| formula | symmetry | case | theory | remark | result |
|---|---|---|---|---|---|
| IrPd3Ga4 | R3, No. 146 | - | r2SCAN | - | number of electrons in occupied 4p states per Ga atom 2.1; DOS-weighted average of E − EF over occupied Ga 4p states -4.14 eV |
| P63/mmc C(0001)/Pbam Ca2SnO4(010) interface | - | - | r²SCAN+rVV10 | this method failed a lab check: work of separation | ideal work of separation 0.403 J m-2 |
| La3CuGeSe7 | P63 | at 300 K | r²SCAN+rVV10 | - | lattice contribution to the thermal conductivity along a within one grain of size 100 nm 1.1 W/m-K; lattice contribution to the thermal conductivity along b within one grain of size 100 nm 1.1 W/m-K; κL ∥ c (within one 100 nm grain) 1.4 W/m-K |
| C4H10N4O2 | C2/c | - | r²SCAN+rVV10 | - | O-site Vzz -21.9 ×10²¹ V/m²; electric field gradient asymmetry η at the oxygen nucleus 0.51; O quadrupolar coupling magnitude 13.6 MHz; highest pure quadrupole resonance frequency of oxygen 3.89 MHz |
| HfAl2Si | Cmcm, No. 63 | - | r2SCAN | - | plasma frequency ωp 4.48 eV; root-mean-square Fermi velocity 6.80 ×10⁵ m/s; electrical resistivity times electron MFP 17.3 ×10⁻¹⁶ Ω m²; lowest Drude plasma frequency 3.42 eV; highest plasma frequency ωp in any direction 5.51 eV; resistivity scaling figure of merit ρλ for the best axis 12.0 ×10⁻¹⁶ Ω m² |
| ScTi2Nb | P4/mmm, No. 123 | - | r2SCAN | - | interband part of Im ε(ω) at a photon energy of 3 eV 15; interband part of Im ε(ω) at a photon energy of 5 eV 8.1 |
| C12H18FeO6Sn | P-1, No. 2 | 57Fe Mössbauer spectrum | r²SCAN+rVV10 | - | Fe IS vs. α-Fe -0.29 mm/s; iron quadrupole splitting Δ 2.47 mm/s; Fe-site Vzz 14.8 ×10²¹ V/m²; electric field gradient asymmetry η at the iron nucleus 0.16 |
| Y2ZrInN | P4/mmm, No. 123 | - | r2SCAN | - | density of electronic states at εF 0.38 per eV per atom |
| Rb6BaI8 | Fm-3m, No. 225 | - | r2SCAN | - | compression modulus 9 GPa |
| MnTiV2O6 | P1, No. 1 | - | r²SCAN+U | - | Mn-site Vzz 3.59 ×10²¹ V/m²; electric field gradient asymmetry η at the manganese nucleus 0.09; Mn quadrupolar coupling magnitude 28.6 MHz; highest pure quadrupole resonance frequency of manganese 8.57 MHz; Ti-site Vzz 2.75 ×10²¹ V/m²; electric field gradient asymmetry η at the titanium nucleus 0.15 |
| La3AgC | C2/m, No. 12 | - | r2SCAN | - | Ag-site Vzz -10.9 ×10²¹ V/m²; electric field gradient asymmetry η at the silver nucleus 0.03; C-site Vzz 0.11 ×10²¹ V/m²; electric field gradient asymmetry η at the carbon nucleus 0.87 |
| NiCuZn2 | P4/mmm | - | r2SCAN | - | resistivity × MFP, worst axis 9.35 ×10⁻¹⁶ Ω m² |
| NbIrCuAl | F-43m | (110) surface, 6.5 Å film | PBEsol | - | vacuum work function 4.58 eV |
| Rb2MgTe2 | Ibam, No. 72 | - | r²SCAN+rVV10 shifted to the HSE06 gap | - | refractive index n (λ → ∞) 2.05; high-frequency dielectric constant 4.21; optical constant n at 589 nm 2.17; double refraction at long wavelengths 0.039; birefringence Δn at 589 nm 0.048; νd 12 |
| MgMn2Au4Al | P4/mmm | - | r2SCAN | metallic, and in good metals electrons carry most of the heat | K/μ 3.49; vl 3.69 km s⁻¹; shear sound velocity 1.68 km s⁻¹; average sound velocity 1.89 km s⁻¹; Debye characteristic temperature 221 K; lower limit of lattice thermal conductivity 0.60 W/m-K |
| In2AlSb3 | I-4m2, No. 119 | - | r²SCAN+rVV10 and r²SCAN | signs depend on the cell's orientation | piezoelectric strain coefficient d15 -3.2 pC/N; piezoelectric strain coefficient d31 -1.4 pC/N |